{"compound": "Fe5Sn", "space_group": "C2/m", "method": "PBEsol", "cell volume [Å³]": 149.3, "number of formula units Z": 2}
{"compound": "TlAuI2", "space_group": "R-3m, No. 166", "method": "HSE06", "cell volume (hexagonal axes, 12 atoms) [Å³]": 671.8, "volume per atom [Å³]": 55.98}
{"compound": "Sc4La4Sb3As", "space_group": "Amm2", "method": "MACE-MPA-0 (machine-learned potential)", "cell volume [Å³]": 634.0, "number of formula units Z": 2, "volume per atom [Å³]": 26.41}
{"compound": "antiperovskite Ca3SnO", "space_group": "Pm-3m, No. 221", "method": "MACE-MPA-0 (machine-learned potential)", "cell volume (Z = 1) [Å³]": 115.5}
{"compound": "Ni3PbBiS2", "space_group": "R-3m, No. 166", "method": "r2SCAN", "cell volume (hexagonal axes, Z = 3) [Å³]": 378.4, "volume per atom [Å³]": 18.02}
{"compound": "TaNb3Au2", "space_group": "Amm2, No. 38", "method": "vdW-DF-cx", "cell volume (12 atoms) [Å³]": 207.5, "volume per atom [Å³]": 17.29}
{"compound": "PdCu2Al", "space_group": "P4/mmm, No. 123", "method": "r2SCAN", "cell volume (4 atoms) [Å³]": 51.62, "volume per atom [Å³]": 12.90}
{"compound": "PaTiCl6", "space_group": "C2/m", "method": "r²SCAN+U+rVV10", "cell volume [Å³]": 432.2, "number of formula units Z": 2}